{"compound": "Co4Ni5In", "space_group": "P4/mmm", "method": "MACE-MPA-0 (machine-learned potential)", "remark": "without LO-TO splitting", "top zone-centre optical mode [1/cm]": 227}